DFT results

With r2SCAN, we obtain for Ti4PdS8 [I-4m2] a volume of the unit cell of 502.4 Å³ and a number of formula units Z of 2.